Calculated properties

DFT (r2SCAN) predicts that Sr5Si3 on InGaP2(001) has an interfacial energy γ of -0.96 J m-2.